First-principles data

We ran DFT-r2SCAN on CaAu₆Ge₂ in P4/mmm and found that its reflectance (λ = 450 nm) is 58 %, its reflectance (λ = 550 nm) is 58 %, its reflectance (λ = 633 nm) is 63 % and its reflectance (λ = 650 nm) is 63 %.
When ScNi₂Si₃ in I4/mmm is calculated with phonons alone in PBEsol, at 300 K, the electron λ_mfp(300 K) is 5.7 nm.